Computed values

rVV10 predicts that monoclinic BiS$_{4}$Sb$_{3}$Te$_{2}$ (Pm) (remark: doubtful: the cell and its end members may not have kept one structure) has an enthalpy of mixing ΔH$_{mix}$ from the R$\bar{3}$m end members Bi$_{2}$S$_{2}$Te and Sb$_{2}$S$_{2}$Te of -5.649 meV per atom.